Calculated properties

| crystal | space group | functional | result |
|---|---|---|---|
| Ti6WRu5 | Immm | DFT (r2SCAN) | E_above_hull 39 meV per atom; cohesion energy 6.30 eV/atom; Fermi-level density of states 0.47 per eV per atom; γ_bare 13.3 mJ/(mol K²); density 9.24 g/cm^3; heat of formation with spin-orbit effects included -0.671 eV/atom |
| ZnFeRhO4 | Imma | r2SCAN+U | Cv (T = 50 K) 15.4 J/(mol K); Cv (T = 100 K) 48.3 J/(mol K); Cv (T = 200 K) 102.2 J/(mol K); Cv (T = 298 K) 132.3 J/(mol K); Cv (T = 600 K) 161.7 J/(mol K); Cv (T = 1000 K) 170.1 J/(mol K) |
| LaAg2 | Cmcm | DFT (r2SCAN) | E_above_hull 66 meV per atom; cohesion energy 3.46 eV/atom; Fermi-level density of states 0.56 per eV per atom; γ_bare 3.93 mJ/(mol K²); density 8.43 g/cm^3 |
| CaAl2Ge2O8 | P-3 | DFT (r2SCAN) | Cv (T = 50 K) 31 J/(mol K); Cv (T = 100 K) 91 J/(mol K); Cv (T = 200 K) 174 J/(mol K); Cv (T = 298 K) 225 J/(mol K); Cv (T = 600 K) 289 J/(mol K); Cv (T = 1000 K) 311 J/(mol K) |